Computed values

With PET-MAD-S 1.6 (machine-learned potential), we obtain for Ge3 Mo1 Si3 W2 [I4mm, No. 107] a cell volume of 255.0 Å³ and a number of formula units Z of 2.
With DFT (PBEsol), we obtain for Ta3Nb2Si5 [Immm] a volume of the unit cell (20 atoms) of 331.8 Å³.
With PET-OMat-S (machine-learned potential), we obtain for Ge2 Pd1 W1 [P21, No. 4] a volume of the unit cell of 126.6 Å³ and a number of atoms in the cell of 8.
With r2SCAN meta-GGA, we obtain for Co2 Mn1 W1 [Cmcm, No. 63] a unit cell volume (16 atoms) of 204.3 Å³.
Calculations on Sc2N [R-3m] with SCAN+rVV10 yield a volume of the conventional unit cell (hexagonal axes) of 286.8 Å³, a number of formula units Z of 6 and a volume per atom of 15.94 Å³.
With r2SCAN meta-GGA, we obtain for Al4 As3 Ga2 N3 [P3m1, No. 156] a volume of the conventional unit cell of 194.5 Å³ and a number of atoms in the cell of 12.
With DFT-LDA, we obtain for Cs2AlH5 [P4/mmm] a unit cell volume of 144.7 Å³ and a number of formula units Z of 1.
Calculations on Zn4Be3S6Se [R3m] with DFT (PBEsol) yield a unit-cell volume (hexagonal axes) of 734.0 Å³, a number of atoms in the cell of 42 and a volume per atom of 17.48 Å³.
Calculations on Mn3 Sn1 [Fm-3m, No. 225] with r2SCAN+rVV10 (remark: not the ground state) yield a unit cell volume of 256.2 Å³ and a number of atoms in the cell of 16.
With PET-OMAD-S (machine-learned potential), we obtain for F4 La2 O2 Sr1 [I4/mmm, No. 139] a cell volume (Z = 2) of 268.6 Å³.
Calculations on Ag2 Mg2 P4 Sr3 [P-3m1, No. 164] with SCAN0 yield a unit cell volume (11 atoms) of 253.7 Å³.
With r2SCAN+rVV10, we obtain for B1 barium telluride a cell volume V of 345.4 Å³ and a number of atoms in the cell of 8.
With r2SCAN meta-GGA, we obtain for Ni4 Pt1 Zr1 [F-43m, No. 216] a conventional cell volume of 305.3 Å³ and a number of atoms in the cell of 24.
With HSE06 hybrid DFT, we obtain for CsTlF2 [C2/m] a unit cell volume (Z = 4) of 421.7 Å³.
Calculations on Hf2 S1 Zr1 [Cmcm, No. 63] with vdW-DF-cx yield a unit cell volume (Z = 4) of 299.0 Å³.
With Stillinger-Weber (force field), we obtain for Cd2Hg2Zn4SeS7 [Pm] a unit cell volume of 362.7 Å³ and a number of formula units Z of 1.
With r2SCAN meta-GGA, we obtain for Ag1 As2 Sn2 [R-3m, No. 166] a unit cell volume (hexagonal axes) of 356.0 Å³ and a number of formula units Z of 3.
With r2SCAN meta-GGA, we obtain for vanadium digermanide [Fddd, No. 70] a volume of the unit cell (Z = 16) of 754.1 Å³ and a volume per atom of 15.71 Å³.
With MACE-MPA-0 (machine-learned potential), we obtain for hexagonal-diamond germanium [P63/mmc, No. 194] a unit cell volume of 94.29 Å³ and a number of atoms in the cell of 4.
Calculations on Bi1 Br1 Ca4 Te2 [I4/mmm, No. 139] with HSE06 hybrid DFT yield a volume of the unit cell of 518.9 Å³ and a number of formula units Z of 2.
With r2SCAN meta-GGA, we obtain for Ge1 O6 Ru1 Ti1 [Pc, No. 7] a cell volume of 723.6 Å³ and a number of atoms in the cell of 72.
Calculations on Ge1 Os1 Zr1 [Pnma, No. 62] with r2SCAN meta-GGA yield a conventional cell volume (12 atoms) of 202.2 Å³.
Calculations on rock-salt SrS [Fm-3m] with PET-MAD-S 1.6 (machine-learned potential) yield a cell volume V (8 atoms) of 221.3 Å³ and a volume per atom of 27.67 Å³.
Calculations on Bi1 Ga1 In6 [P4/mmm, No. 123] with r2SCAN meta-GGA yield a volume of the unit cell of 210.3 Å³ and a number of formula units Z of 1.
Calculations on Ni2 Rh1 Sc1 [P4/mmm, No. 123] with DFT (PBEsol) yield a unit-cell volume of 52.09 Å³, a number of formula units Z of 1 and a volume per atom of 13.02 Å³.
With PBE+U, we obtain for Co1 Ni1 O3 [R-3, No. 148] a volume of the unit cell (hexagonal axes) of 283.5 Å³, a number of formula units Z of 6 and a volume per atom of 9.450 Å³.
Calculations on Ag6 Cu2 In1 [Immm, No. 71] with MACE-MPA-0 (machine-learned potential) yield a conventional cell volume (Z = 2) of 309.3 Å³.
With r2SCAN meta-GGA, we obtain for Hf1 O3 Sn1 [R3m, No. 160] a conventional cell volume (hexagonal axes) of 215.7 Å³ and a number of atoms in the cell of 15.
With r2SCAN meta-GGA, we obtain for As4 Be1 Rh6 [P-6m2, No. 187] a cell volume V (Z = 1) of 166.2 Å³.
Calculations on InWO4 [P-1] with r2SCAN+rVV10 yield a cell volume of 142.0 Å³ and a number of atoms in the cell of 12.
Calculations on lead selenide [I4/mmm, No. 139] with DFT-LDA yield a unit cell volume (Z = 2) of 108.2 Å³.
Calculations on hafnium ditelluride [R-3m, No. 166] with r2SCAN+D3(BJ) yield a unit cell volume (hexagonal axes, 18 atoms) of 562.5 Å³.